formula; space group; theory; magnetic moment [μB/formula unit]
Mn2TiV3(PO4)6; #146; r²SCAN; 5.00